Calculated properties

r²SCAN predicts that Y6Mg23Si in Fm-3m has a g(EF) of 0.53 per eV per atom.